Calculated properties

compound; symmetry; system; method; remark; result
4H-ZnS; P63mc; Fe on Zn's site, site 2a at 0 0 0; r2SCAN with HSE06 band edges; -; "no. of unpaired electrons for defect charge +1 5; no. of unpaired electrons for defect charge 0 4; no. of unpaired electrons for defect charge -1 3"
half-Heusler VRuSb; F-43m; C on Sb's site; r2SCAN with HSE06 band edges; -; "no. of unpaired electrons for defect charge +2 3; no. of unpaired electrons for defect charge -1 0.00"
orthorhombic B2CsO6Ta; Pmn2_1, No. 31; V_Cs defect; r2SCAN with HSE06 band edges; further charges may be stable; "no. of unpaired electrons for defect charge 0 1; no. of unpaired electrons for defect charge -1 0.00"
rhombohedral CdIn4P4Se; R3m, No. 160; V_In defect, site 3a at 0 0 0.59; r2SCAN+rVV10 with HSE06 band edges; -; "no. of unpaired electrons for defect charge -2 1; no. of unpaired electrons for defect charge -3 0.00"
BaB2Se4; Cccm; K on Ba's site; r2SCAN+rVV10 with HSE06 band edges; further charges may be stable; "no. of unpaired electrons for defect charge 0 1; no. of unpaired electrons for defect charge -1 0.00"
tetragonal AgBaFSe; P4/nmm, No. 129; V_F defect; r2SCAN with HSE06 band edges; -; "no. of unpaired electrons for defect charge +1 0.00; no. of unpaired electrons for defect charge 0 1"
tetragonal ordered InAs0.5P0.5; I-42d, No. 122; P_i defect; r2SCAN+rVV10 with HSE06 band edges; -; "no. of unpaired electrons for defect charge +1 0.00; no. of unpaired electrons for defect charge 0 1"
BiPO4; P21/m; Fe on Bi's site; r2SCAN with HSE06 band edges; -; "no. of unpaired electrons for defect charge 0 5; no. of unpaired electrons for defect charge -1 4"
monoclinic P2Sr; P2_1/c, No. 14; N_P defect, site 4e at 0.29 0.63 0.93; r2SCAN with HSE06 band edges; -; "no. of unpaired electrons for defect charge +1 1; no. of unpaired electrons for defect charge 0 0.00; no. of unpaired electrons for defect charge -2 0.00"
Sr3Te2S; I4/mmm; F on S's site; r2SCAN+rVV10 with HSE06 band edges; further charges may be stable; "no. of unpaired electrons for defect charge +1 0.00; no. of unpaired electrons for defect charge 0 1"
spinel ZnIn2O4; Fd-3m; Li on Zn's site; r2SCAN with HSE06 band edges; further charges may be stable; "no. of unpaired electrons for defect charge 0 1; no. of unpaired electrons for defect charge -1 0.00"
collinsite (Ca2Mg(PO4)2·2H2O); -; V_Mg defect; r2SCAN with HSE06 band edges; further charges may be stable; "no. of unpaired electrons for defect charge +2 0.00; no. of unpaired electrons for defect charge +1 1; no. of unpaired electrons for defect charge -1 1; no. of unpaired electrons for defect charge -2 0.00"
orthorhombic BaP10; Cmc2_1, No. 36; Ge_P defect, site 4a at 0 0.41 0.22; r2SCAN with HSE06 band edges; -; "no. of unpaired electrons for defect charge +1 0.00; no. of unpaired electrons for defect charge 0 1; no. of unpaired electrons for defect charge -1 0.00"
orthorhombic Ba5N6Si2; P2_12_12_1, No. 19; Si_N defect, site 4a at 0.14 0.56 0.56; r2SCAN with HSE06 band edges; further charges may be stable; "no. of unpaired electrons for defect charge +3 2; no. of unpaired electrons for defect charge +2 1; no. of unpaired electrons for defect charge +1 0.00; no. of unpaired electrons for defect charge -1 0.00"
tetragonal ordered Mg0.5Zn0.5S; P-4m2, No. 115; V_S defect; r2SCAN with HSE06 band edges; further charges may be stable; "no. of unpaired electrons for defect charge +2 0.00; no. of unpaired electrons for defect charge 0 0.00; no. of unpaired electrons for defect charge -1 1"
zinc-blende magnesium selenide; F-43m, No. 216; V_Mg defect; r2SCAN+rVV10 with HSE06 band edges; further charges may be stable; "no. of unpaired electrons for defect charge +2 0.00; no. of unpaired electrons for defect charge -1 1; no. of unpaired electrons for defect charge -2 0.00"
orthorhombic BeSeO3·H2O; P2_12_12_1, No. 19; C_O defect, site 4a at 0.21 0.83 0.88; r2SCAN with HSE06 band edges; -; "no. of unpaired electrons for defect charge +4 0.00; no. of unpaired electrons for defect charge +3 1; no. of unpaired electrons for defect charge +2 0.00; no. of unpaired electrons for defect charge +1 1; no. of unpaired electrons for defect charge 0 0.00; no. of unpaired electrons for defect charge -1 1"
rock-salt strontium sulfide; Fm-3m, No. 225; Na_Sr defect; r2SCAN+rVV10 with HSE06 band edges; further charges may be stable; "no. of unpaired electrons for defect charge 0 1; no. of unpaired electrons for defect charge -1 0.00"
ZnAs2; P43212; Zn vacancy; r2SCAN with HSE06 band edges; further charges may be stable; "no. of unpaired electrons for defect charge -1 1; no. of unpaired electrons for defect charge -2 0.00"
trigonal B2F2O3Sn; P31m, No. 157; Sb_Sn defect; r2SCAN+rVV10 with HSE06 band edges; further charges may be stable; "no. of unpaired electrons for defect charge +1 0.00; no. of unpaired electrons for defect charge 0 1; no. of unpaired electrons for defect charge -3 0.00"
triclinic Al2Ru3Si3; P-1, No. 2; Ti_Al defect, site 2i at 0.42 0.67 0.06; r2SCAN with HSE06 band edges; further charges may be stable; "no. of unpaired electrons for defect charge +1 0.00; no. of unpaired electrons for defect charge 0 1"
orthorhombic O3PbRb2; Pnma, No. 62; F_O defect, site 4c at 0.34 0.25 0.39; r2SCAN with HSE06 band edges; further charges may be stable; "no. of unpaired electrons for defect charge +1 0.00; no. of unpaired electrons for defect charge 0 1"
monoclinic Pt2S6Sn; C2/m, No. 12; N_S defect, site 4i at 0.33 0 0.9; r2SCAN+rVV10 with HSE06 band edges; -; "no. of unpaired electrons for defect charge 0 1; no. of unpaired electrons for defect charge -1 0.00"
tetragonal Ga2GeN4Zn; I-42m, No. 121; V_Ge defect; r2SCAN with HSE06 band edges; further charges may be stable; no. of unpaired electrons for defect charge -2 2